## YCoNiGe2 [I-4m2, no. 119]
r2SCAN results
Im ε_inter at ħω = 0.5 eV: 28
Im ε_inter at ħω = 0.75 eV: 25
Im ε_inter at ħω = 1 eV: 21
Im ε_inter at ħω = 1.25 eV: 15
Im ε_inter at ħω = 1.5 eV: 13
Im ε_inter at ħω = 2 eV: 11

## Ba2RhZn [P21/m, no. 11]
r2SCAN results
L* (CIELAB colour): 75
a*: 2
color parameter b*: -6
C*: 6

## LiCuSn2Cl6 [R3, no. 146]
r2SCAN+rVV10 results
ΔE_hull: 53 meV/atom
E_coh: 3.29 eV per atom
volumetric mass density: 3.55 g/cm^3
formation energy with SOC: -1.231 eV per atom

## trigonal PtSe2(0001)/trigonal PtS2(0001) junction
r2SCAN+rVV10 results
remark: this method failed a lab check: work of separation
W_sep: 0.37 J/m²

## BeTe [R-3m, no. 166], at a temperature of 600 K
r2SCAN+rVV10 results
median group velocity vg of the heat carriers in the direction of maximum thermal conductivity: 2.0 km s⁻¹
median relaxation time of heat-carrying phonons along the highest-κ direction: 12 ps

## CuAuLi8 [I41/a, no. 88], -1% equibiaxial strain in (001)
PBEsol results
density of states within about 0.4 eV of the Fermi energy: 0.367 states/eV per atom
strain energy: 0.312 meV/atom
average in-plane normal stress (+ tensile, − compressive): -0.357 GPa

## K3BO3 [P63/m, no. 176]
r2SCAN results
formation energy: -2.1 eV per atom

## C12O12Ru4S4 [I-43m, no. 217]
rVV10 results
remark: doubtful
effective mass of electrons: 3.76 m₀

## NaCl-type ThGe(100)/TiSi2(111) [Fddd] junction
r2SCAN+rVV10 results
W_sep: 1.91 J/m²
closest atomic contact across the interface: 2.36 Å
work function difference (ThGe minus TiSi2): -0.616 eV

## Ag2ZnSiO4 [Pc, no. 7], Ag 3d XPS peak, reference: silver, in space group 225
r2SCAN results
binding energy with respect to the top of the valence band: 366.74 eV
binding energy shift ΔEB: -1.56 eV
initial-state core-level shift: -3.23 eV
final-state contribution to the CLS: 1.67 eV

## Y2AlGaO6 [P21/c]
HSE06 results
average volume per atom: 11 Å^3/atom

## Hf2ON2 [P1, no. 1], H_i
DD-RSH-CAM results
E(+1/-1) - E_VBM: 2.59 eV
E_CBM - E(+1/-1): 0.95 eV

## defect zinc-blende Si3P4, mobile electrons
HSE06 + spin-orbit coupling results
Seebeck coefficient S at T = 600 K and doping concentration 1e+18 cm⁻³: -586 μV K⁻¹
Seebeck coefficient S at T = 600 K and doping concentration 1e+19 cm⁻³: -389 μV K⁻¹
Seebeck coefficient S at T = 600 K and doping concentration 1e+20 cm⁻³: -200 μV K⁻¹
Seebeck coefficient S at T = 600 K and doping concentration 1e+21 cm⁻³: -73 μV K⁻¹

## Heusler MnCo2Ge, (001) plane strained biaxially by -4.5%, remaining dimensions unchanged
HSE06 results
remark: without LO-TO splitting
ω_max(Γ): 325 cm^-1

## CoPS [Pbca]
HSE06 results
calculated Eg: 1.9 eV
measured: CoPS (pyrite-type derivative, tetragonal): band gap = 0.4 eV (298 K)

## TiMnIrZn [F-43m], (110) surface, 8.5 Å film
r2SCAN results
remark: doubtful
surface formation energy: 1.8 J/m²